- V3CoNi4 [I4/mmm]: r2SCAN energy above hull (E_hull) 52 meV atom⁻¹, energy of cohesion 4.83 eV/atom, density of states at the Fermi level 0.63 per eV per atom, unrenormalised electronic heat capacity coefficient 11.84 mJ/(mol K²), crystal density 8.21 g/cm3